Simulation summary

At the r2SCAN+rVV10 level, tetragonal LaPo2 (P4/nmm, #129) shows a ΔEf of -1.4 eV per atom.
At the r²SCAN level, tetragonal Hf3TiRh2 (P4/mmm, #123) shows an electron occupation of the 5d subshell per hafnium atom of 2.9, a band center ε_5d − EF of occupied Hf states of -2.52 eV, an electron occupation of the 3d subshell per titanium atom of 2.9, a band center ε_3d − EF of occupied Ti states of -1.20 eV, an electron occupation of the 4d subshell per rhodium atom of 8.3 and a band center ε_4d − EF of occupied Rh states of -3.34 eV.
According to r²SCAN, orthorhombic Rb3Fe2Se4 (Pnma, #62) has a T_ord (mean field) of 834 K, a TCW of -149 K, an energy width of the spin-wave spectrum of 130 meV, a maximum spin-wave velocity of 30 km s⁻¹ and a slowest magnon speed of 3.1 km s⁻¹.
According to r²SCAN, hexagonal EuPd3Al2 (P6/mmm, #191) has a reflectivity for light of wavelength 450 nm of 54 %, a reflectivity for light of wavelength 550 nm of 69 %, a reflectivity for light of wavelength 633 nm of 71 % and a reflectivity for light of wavelength 650 nm of 70 %.